Computed values

[r²SCAN] MgB₇ (magnesium heptaboride) (space group Imma), (011) surface, top layer 2 B, then MgB₂, from the bulk band edges: surface electron affinity = 3.75 eV
[r²SCAN] Mg₂SbN (space group R3̄m): states at Fermi level with spin-orbit coupling = 0.10 per eV per atom